DFT results

Calculations on migration of the chlorine interstitial in BN (zinc-blende, q = +1) with CCSD(T) embedded in RPA+ (remark: this method missed its lab check) yield a ΔEm for three-dimensional migration of 2.74 eV.
Calculations on migration of the vanadium interstitial in Si (diamond-cubic, q = 0, unpaired electrons: 1) with CCSD(T) embedded in RPA+ (remark: If the spin changes on the way, to 5 unpaired electrons, the barrier in r2SCAN could be as low as 1.18 eV; In HSE06 the form with 5 unpaired electrons is 0.09 eV lower, and its own barrier is 1.00 eV; If the spin changes on the way, to 3 unpaired electrons, the barrier in r2SCAN could be as low as 1.38 eV; If the spin changes on the way, to 3 unpaired electrons, the barrier in HSE06 could be as low as 1.12 eV; The program warned of embedding_open_shell_cut and embedding_orbital_count_uncertain) yield a ΔEm for three-dimensional migration of 1.90 eV.
With RPA+ on HSE06's orbitals, we obtain for migration of the hydrogen interstitial in scandium oxide Sc₂O₃ (bixbyite, q = -1) (remark: this method missed its lab check) a ΔEm for three-dimensional migration of 1.61 eV.
Calculations on migration of the aluminum interstitial in cubic indium oxide In₂O₃ [Ia-3] (bixbyite, q = +3) with r²SCAN yield a ΔEm for 3D migration of 1.59 eV.
With r2SCAN on a learned potential's paths, we obtain for B migration by the vacancy mechanism in FeB [Cmcm] (path: the easiest) a migration barrier Em of 0.69 eV.
With CCSD(T) embedded in RPA+, we obtain for migration of the helium interstitial in indium phosphide InP (zinc-blende, q = 0) (remark: The region's orbitals weren't clearly set apart from the rest in both structures, so the two regions may not be alike) a ΔEm for three-dimensional migration of 0.55 eV.
With HSE06 on a learned potential's paths, we obtain for Sr migration by the vacancy mechanism in Sr2Sb2O7 [Imma] (charge: 2, path: the easiest) a migration barrier Em of 1.71 eV.
Calculations on cadmium vacancy diffusion in rhombohedral CdGa₄As₄Se [R3m] (ion charge: 2, path: the easiest) with HSE06 on a learned potential's paths yield a migration barrier Em of 0.84 eV.
With r²SCAN, we obtain for migration of the titanium interstitial in cubic zinc selenide ZnSe [F-43m] (zinc-blende, q = +1, unpaired electrons: 3) (remark: The search reached its limit of time before it had tried every likely hop, so a lower path is likelier than usual; If the spin changes on the way, to 1 unpaired electrons, the barrier in r2SCAN could be as low as 1.28 eV) a ΔEm for 3D migration of 1.47 eV.
With r²SCAN, we obtain for migration of the vanadium interstitial in tetragonal GeO₂ [P4₂/mnm] (rutile, q = +2, unpaired electrons: 3) a migration energy barrier along the [0 0 1] direction of 1.36 eV and an upper bound to the energy barrier for migration in three dimensions of 1.70 eV.
With CCSD(T) embedded in RPA+, we obtain for migration of the hydrogen interstitial in magnesium oxide MgO (rock-salt, q = -1) (remark: this method missed its lab check) a ΔEm for three-dimensional migration of 0.88 eV.
Calculations on migration of the rhodium interstitial in orthorhombic intermetallic YRhZn [Cmcm] (path: the easiest) with r2SCAN on a learned potential's paths yield a migration barrier Em of 0.77 eV.
Calculations on migration of the sulfur interstitial in orthorhombic Si₂N₂O [Cmc2₁] (orthorhombic, q = -2) with r²SCAN yield a migration energy barrier along the [0 0 1] direction of 0.98 eV and an upper-bound estimate of the (1 0 0) in-plane migration energy barrier of 3.37 eV.
With HSE06, we obtain for migration of the arsenic interstitial in Si₃N₄ (β-phase, q = +1) (remark: this method missed its lab check) a diffusion barrier along [0 0 1] of 0.00 eV.
Calculations on migration of the gold interstitial in cubic gallium phosphide GaP [F-43m] (zinc-blende, q = -1) with HSE06 yield a ΔEm for 3D migration of 1.19 eV.
With r²SCAN, we obtain for migration of the hydrogen interstitial in cubic Nb [Im-3m] (bcc) a ΔEm for 3D migration of 0.14 eV.